Simulation summary

[r2SCAN] RbPbMoO₅ (C2/c): theoretical electronic band gap E_g with SOC included = 0.00 eV
[r2SCAN] Au₇Zn₂Al (P3m1): theoretical electronic band gap E_g with SOC included = 0.00 eV
[r2SCAN] Ti₄GaC₂Bi (P6̄m2): theoretical electronic band gap E_g with SOC included = 0.00 eV
[r²SCAN+rVV10] Y₄As₂PTe (P2/m): theoretical electronic band gap E_g with SOC included = 0.00 eV